monoclinic C$_{24}$H$_{16}$N$_2$ [Cm, monoclinic]
functional: r2SCAN+rVV10
B/G ratio: 2.44
longitudinal sound velocity: 3.83 km/s
shear wave velocity: 1.97 km/s
mean sound velocity v$_m$: 2.21 km/s
Θ$_D$: 313 K
κ$_{min}$: 0.98 W/(m·K)